Q: What does HSE give for a boron substitutional on nitrogen (site 2 of 3) in W₃Ti₂N₅ (P6̄m2) (sublattice concentration 1/20)?
A: The energy of substitution is 1.51 eV.

Task: estimate the HSE result for a copper substitutional on magnesium (site 2 of 2) in ordered Mg₀.₇₅Cd₀.₁₂₅Zn₀.₁₂₅O (Cmmm) (sublattice concentration 1/12).
Answer: energy of substitution 4.51 eV

Q: What does r²SCAN+rVV10 give for a germanium substitutional on aluminum in AlFeLa₂O₆ (C2/m) (sublattice concentration 1/4) (remark: not the ground state; doubtful: it includes the strain energy of another functional's geometry)?
A: The energy of substitution is 4.25 eV.

Task: estimate the GGA-PBEsol result for a phosphorus substitutional on nitrogen in Hf₄CN (I4₁md) (sublattice concentration 1/6).
Answer: energy of substitution 2.42 eV

Q: What does r²SCAN+SOC give for an arsenic substitutional on germanium in Rh₂La₅Ge (Fmmm) (sublattice concentration 1/4) (remark: doubtful: it includes the strain energy of another functional's geometry)?
A: The energy of substitution is -1.14 eV.

Q: What does BEEF-vdW give for a germanium substitutional on aluminum in AlSc₃O (Pm3̄m) (sublattice concentration 1/8) (remark: doubtful: it includes the strain energy of another functional's geometry)?
A: The energy of substitution is -0.17 eV.

Q: What does DFT-LDA give for Cd substituting for Ag (site 1 of 2) in Rb2Ag2GeS4 (C2/c) (1 in 8) (remark: doubtful: it includes the strain energy of another functional's geometry)?
A: The energy of substitution is 0.47 eV.

Q: What does HSE06+D3(BJ) give for S substituting for Cl (site 2 of 3) in TiN3Cl3 (P-1) (1 in 12)?
A: The energy of substitution is 2.57 eV.

Q: What does HSE give for an aluminum substitutional on nickel in NiZrSi₂ (Cmcm) (sublattice concentration 1/8)?
A: The energy of substitution is 3.61 eV.

Task: estimate the AM05 result for a tin substitutional on tantalum in MoNb₂TaC₂ (P3m1) (sublattice concentration 1/4) (remark: doubtful: it includes the strain energy of another functional's geometry).
Answer: energy of substitution 2.88 eV

Q: What does r²SCAN+rVV10 give for a copper substitutional on nickel in NiMgSi (P4/nmm) (sublattice concentration 1/8)?
A: The energy of substitution is 0.72 eV.

Task: estimate the r²SCAN result for a manganese substitutional on iridium (next to 6 Gd and 3 In) in InIrGd (P31m) (sublattice concentration 1/9).
Answer: energy of substitution 1.86 eV

Task: estimate the HSE result for a gallium substitutional on aluminum in MoSi2-type AlAu₂ (sublattice concentration 1/16).
Answer: energy of substitution 0.75 eV

Q: What does r²SCAN+D4 give for a cesium substitutional on potassium in ordered K₀.₅Na₀.₅C (Pnma) (sublattice concentration 1/8)?
A: The energy of substitution is 0.33 eV.

Task: estimate the PET-OMat-S (machine-learned potential) result for a niobium substitutional on vanadium (site 2 of 3) in Ni₃RuV₃Si₅ (R3m) (sublattice concentration 1/9).
Answer: energy of substitution 0.03 eV

Q: What does BEEF-vdW give for an oxygen substitutional on nitrogen (next to 3 W and 3 Y) in WYN₂ (Pnma) (sublattice concentration 1/16)?
A: The energy of substitution is -1.82 eV.

Q: What does PBEsol+D3(BJ) give for Cd substituting for Ga (site 1 of 4) in Ga6P5Sb (Cm) (1 in 18) (remark: doubtful: it includes the strain energy of another functional's geometry)?
A: The energy of substitution is 1.17 eV.

Q: What does GGA-PBEsol give for Ga substituting for Si (site 2 of 2) in BaSi2 (R-3m) (1 in 16)?
A: The energy of substitution is -0.06 eV.

Q: What does HSE give for a zirconium substitutional on hafnium in Hf₂Ge (I4/mcm) (sublattice concentration 1/16)?
A: The energy of substitution is -0.15 eV.

Q: What does r²SCAN+rVV10 give for a titanium substitutional on gallium in GaMnGe (P4/nmm) (sublattice concentration 1/8) (remark: doubtful: it includes the strain energy of another functional's geometry)?
A: The energy of substitution is -0.39 eV.

Task: estimate the rVV10 result for a beryllium substitutional on lithium in LiO₈ (P1̄) (sublattice concentration 1/4) (remark: doubtful: a missing or small moment may come from starting with too little spin, or none).
Answer: energy of substitution 0.30 eV

Task: estimate the HSE result for a tellurium substitutional on niobium in scheelite yttrium orthoniobate (sublattice concentration 1/10).
Answer: energy of substitution 7.96 eV

Q: What does r²SCAN+SOC give for an arsenic substitutional on silicon (site 5 of 8) in GeSi₈C (Imm2) (sublattice concentration 1/40) (remark: doubtful: it includes the strain energy of another functional's geometry)?
A: The energy of substitution is 0.32 eV.

Q: What does PET-OMat-S (machine-learned potential) give for In substituting for Zn in Ti2PdZn (F-43m) (1 in 8)?
A: The energy of substitution is 0.11 eV.